| compound | symmetry | functional | highest phonon frequency [cm-1] | highest longitudinal phonon frequency at gamma [cm-1] | mean phonon frequency [cm-1] | Debye temperature of the mean phonon frequency [K] | widest phonon gap [cm-1] | zero point energy [meV/atom] |
|---|---|---|---|---|---|---|---|---|
| K₂Na₃P₃O₁₀ | C2/c, #15 | r²SCAN | 1240 | 1238 | 426 | 817 | 109 | 79.2 |